DFT results

According to r2SCAN, FrK5F6 (space group C2/m) has an occupation n_3p per K atom of 6.0, a mean energy of the filled potassium 3p states measured from the valence band edge of -10.13 eV, an occupation n_2p per F atom of 5.8 and a mean energy of the filled fluorine 2p states measured from the valence band edge of -0.54 eV.